Calculated properties

Calculations on VZn3 on α-Ga2O3(11-20) with r²SCAN yield an interface energy of 0.28 J/m². With r2SCAN+rVV10 shifted to the HSE06 gap, we obtain for Na3Mg2PaTe6 (C2/m, monoclinic) a computed onset above band gap of 0.29 eV, an onset of direct absorption at 10 per μm of 2.48 eV, a direct absorption at 589 nm of 0.00 per μm and an efficiency of an ideal solar cell 0.5 μm thick by direct absorption of 13.7 %. With r²SCAN, we obtain for Ca5ZnGa2 (I4/mcm, tetragonal) a formation energy of -0.3 eV per atom. With r2SCAN+U, we obtain for LuMoO4 (C2/c) (at 300 K) a lattice thermal conductivity of 6.0 W/(m K), an isotopically pure lattice thermal conductivity of 6.0 W/(m K), a lattice thermal conductivity in 100 nm grains of 4.0 W/(m K), a lattice thermal diffusivity of 2.2 mm²/s, an isochoric heat capacity of 2.69 MJ/(m³ K) and a heat capacity weighted anharmonic linewidth percent of frequency of 2.0. Calculations on Yb2RhRuO6 (C2/m, monoclinic) with r²SCAN yield a sizes of spin moments (with spin-orbit coupling, Yb) of 0.56 μB, a sizes of spin moments (with spin-orbit coupling, Ru) of 0.90 μB and a net spin moment (with spin-orbit coupling) of 2.79 μB per formula unit. Calculations on Si(100) [Fd-3m] with a TiB(001) [Pnma] overlayer with r2SCAN+rVV10 with HSE06 band edges (remark: this method failed a lab check: a barrier's change between two metals on one substrate) yield an electron barrier of 0.466 eV and a hole barrier of 0.650 eV. With r2SCAN+rVV10, we obtain for CaIn2Se4 (I422) a mean electron effective mass of 0.34 electron masses. Calculations on Sr3Ti2O6 (Imm2) (double counting: following, bands: r2scan, kelvin: 600, wavelength: 633) with r2SCAN+DMFT at 600 K with no U on the anions yield a paramagnet's gap in DMFT's optics of 0.0 eV, a reflectance at 633 nm by DMFT of 24 %, an absorption coefficient at 633 nm by DMFT of 7.5 per μm, a weight of the conductivity under 0.5 eV by DMFT, as a share of the bands' of 85 % and a solar absorptance of a metal's flat surface by DMFT of 75 %. Calculations on LaMgCuSn2 (I-4m2) with r²SCAN yield an absorption of a small sphere in water (400 to 700 nm) of 14 μm²/μm³ and an absorption of a small sphere in water (700 to 1350 nm) of 6.1 μm²/μm³. Calculations on MoSeS on InSe with r2SCAN+rVV10 with HSE06 band edges (remark: this method failed a lab check: barrier for holes) yield a hole barrier from the lower sheet into the upper of -0.169 eV. With r²SCAN, we obtain for TiCrNi6 (P-6m2, hexagonal) a net magnetic moment of 0.0 μB per atom. Calculations on Al substituting for Pb in Pb3Zn3V2TeO14 (P321) (1 in 6) with r²SCAN yield a net spin moment of the cell of 1 μB and a largest spin moment on one atom of 0.153 μB.